DFT (r2SCAN) predicts that AuMg2Sc in P4mm has an interband part of Im ε(ω) at a photon energy of 0.5 eV of 44, an interband part of Im ε(ω) at a photon energy of 0.75 eV of 37, an interband part of Im ε(ω) at a photon energy of 1 eV of 37, an interband part of Im ε(ω) at a photon energy of 1.25 eV of 31, an interband part of Im ε(ω) at a photon energy of 1.5 eV of 29 and an interband part of Im ε(ω) at a photon energy of 2 eV of 17.

PET-OMat-S (machine-learned potential) predicts that AlCu2Ni3 in P-3m1 (remark: without LO-TO splitting) has a highest Γ-point phonon frequency of 328 cm⁻¹.

DFT (r2SCAN) predicts that LaO4Pd2 in I4_1/a has an elastic constant C16 of 31.2 GPa.

r2SCAN+rVV10 with HSE06 band edges gives a sulfur-on-cadmium antisite defect (S_{Cd}) in ordered CdSe0.25S0.75 in Pmn2_1 (site 2a at 0 0.82 0.48) a charge-state transition level (-1/-2) referenced to the VBM of 1.78 eV and a charge-state transition level (-1/-2) under the CBM of 0.26 eV.

DFT (r2SCAN) predicts that Cu2GdNbO8Sr2 in I4/mcm has a mean-field critical temperature of 411 K and a Curie–Weiss temperature of -13 K.

r2SCAN+rVV10 predicts that MgPo in F-43m has an E(NaCl-type) − E(this structure) of 34 meV/atom.

TM gives O4SiTi in P-42_1m a mh* (harmonic average over directions) of 1.833 mₑ.

DFT (r2SCAN) gives InLiPtSc in F-43m a ħω_p of 4.33 eV, a root mean square (RMS) electron velocity on the Fermi surface of 4.37 ×10⁵ m/s and an electrical resistivity times electron MFP of 12.0 ×10⁻¹⁶ Ω m².

r2SCAN shifted to the HSE06 gap predicts that Cr3GaHfSe8 in R3m has a calculated blueshift of the absorption onset from the bandgap of 0.07 eV, an E_onset (direct absorption, α = 10/μm) of 1.78 eV, a linear absorption coefficient (direct transitions, 589 nm) of 17 per μm and an ideal solar conversion efficiency of a 0.5 micron thick PV cell without phonon-assisted absorption of 27.5 %.

r2SCAN+U+rVV10 gives NaMnBr4 in C2/c a largest spin magnetic moment in an atom-centered sphere of 4.00 μ_B and an energy difference E_non-AM − EAM between the most stable non-altermagnetic and altermagnetic orders of -8.7 meV per magnetic atom.

r2SCAN with HSE06 band edges gives an aluminum-on-sulfur antisite defect (Al_{S}) in Al4CaS7 in Pmn2_1 (site 4b at 0.24 0.82 0.35) (remark: further charges may be stable) a PL FWHM (300 K, hole capture, initial charge -1) of 0.48 eV.

DFT (r2SCAN) predicts that CdGaPS in R3m has a high-frequency dielectric constant of 7.48, an ionic dielectric constant ε_ion of 3.02, a refractive index n of 2.73, a Δn of 0.023, an optical reflectivity at photon energies below Eg of 0.216 and an optical polarizability of 14.7 Å³ per formula unit.

PET-MAD-S 1.6 (machine-learned potential) predicts that BaCu3In in I4mm (on the lattice of BaAg3In) has a lowest Γ-point phonon frequency excluding acoustic modes (imaginary reported as negative) of -45.01 cm⁻¹.

PBEsol+SOC gives AlCoIrNi in Pmmm a density of states within about 0.2 eV of the Fermi energy of 1.233 states/eV per atom, a maximum local spin moment of 1.028 μ_B and a magnitude of the largest atomic orbital magnetic moment of 0.072 μ_B.

r2SCAN+U predicts that O2TeV in C2/m has a ρ × λ (worst axis) of 79.8 ×10⁻¹⁶ Ω m² and a spin polarisation of the current of -27 %.

r2SCAN+rVV10 predicts that Se6TeTi2 in C2/m (at 300 K) has a κL of 3.4 W/mK, a phonon thermal conductivity of the isotopically pure crystal of 3.4 W/mK, a κ_lat (grain size 100 nm) of 2.1 W/mK, a phonon thermal diffusivity of 2.1 mm²/s, an isochoric heat capacity Cv of 1.60 MJ/(m³ K) and a heat-capacity-weighted anharmonic linewidth-to-frequency ratio in percent of 6.3.

DFT (r2SCAN) gives Au6Sc2Zn in P4_2/mnm a volume per atom of 17.6 Å3/atom.

DFT (r2SCAN) gives Mg2MnRh3 in Cmmm a bulk modulus of 141 GPa.

r2SCAN+rVV10 with HSE06 band edges gives Tl on S's site in LiTlS in P4/nmm (in the growth that favours it most) (remark: further charges may be stable) a formation energy E_f of the defect with charge +3 for a Fermi level at the top of the valence band of -0.99 eV, a formation energy E_f of the defect with charge +2 for a Fermi level at the top of the valence band of -0.06 eV, a formation energy E_f of the defect with charge +1 for a Fermi level at the top of the valence band of 1.08 eV, a formation energy E_f of the defect with charge 0 for a Fermi level at the top of the valence band of 2.58 eV, a formation energy E_f of the defect with charge -1 for a Fermi level at the top of the valence band of 4.08 eV and a formation energy E_f of the defect with charge -2 for a Fermi level at the top of the valence band of 5.78 eV.

DFT (r2SCAN) predicts that MnPd6Cu2 in C2/m has a Js of 0.48 T and a spin polarisation at the Fermi level of -11 %.

DFT (r2SCAN) predicts that MgPd14Sc in P4/mmm has a ħω_p of 4.39 eV, a root mean square (RMS) electron velocity on the Fermi surface of 3.43 ×10⁵ m/s, an electrical resistivity times electron MFP of 10.5 ×10⁻¹⁶ Ω m², a smallest intraband plasma frequency of 3.80 eV, a largest principal plasma frequency of 4.66 eV and a product of resistivity and electron mean free path along the most favourable axis of 9.64 ×10⁻¹⁶ Ω m².

DFT (r2SCAN) gives quasi-skutterudite Ca3Co4Sn13 a density of states at the Fermi level of 0.54 per eV per atom.

r2SCAN+rVV10 gives amorphous Al43Na29Si28 oxide (remark: a learned potential made the glass) a mass density of 2.53 g/cm^3.

Meep, on r2SCAN gives GeTe2 in P-3m1 a wire grid polarizer contrast ratio at 365 nm of 23.0 dB and a 365 nm transmittance as a wire-grid polarizer of 72 %.

hybrid DFT (HSE06) gives GaIn2N7Sc4 in R3m a calculated energy gap of 2.10 eV.

DFT (PBEsol) predicts that Cd2PSb3Si2 in C2 has a lowest Γ-point phonon frequency excluding acoustic modes (imaginary reported as negative) of 38.12 cm⁻¹.

DFT (r2SCAN) gives K3Ge(OH)S3·H2O in P-1 an elastic constant C11 of 40.2 GPa, an elastic constant C12 of 16.2 GPa, an elastic constant C13 of 8.7 GPa, an elastic constant C22 of 28.6 GPa, an elastic constant C23 of 10.3 GPa and an elastic constant C33 of 36.7 GPa.

r2SCAN+rVV10 gives AgKPRb in P2_1/m an enthalpy of formation of -0.42 eV/atom.

r2SCAN+rVV10 gives the Mössbauer signal from 155Gd nuclei in Ba4Cd3Gd2S10 in Cmc2_1 an average isomer shift relative to the SmPd3 source of 0.50 mm/s.

DFT (r2SCAN) gives La2LiO6V in P-1 (at 300 K) a median MFP of heat-carrying phonons of 21 nm, a median vg (heat carriers) of 2.7 km s⁻¹ and a τ_median of heat-conducting phonons of 6.9 ps.

DFT (r2SCAN) gives Ru3SiV2 in Cmmm a partial DOS of V 3d states at EF per eV and V atom of 1.08, a partial DOS of Ru 4d states at EF per eV and Ru atom of 0.30 and a partial DOS of Si 3p states at EF per eV and Si atom of 0.033.

DFT (r2SCAN) predicts that InAl4PAs4 in R3m (+0.75% uniaxial strain along [0001]) (remark: without LO-TO splitting) has a highest Γ-point phonon frequency of 433 cm⁻¹.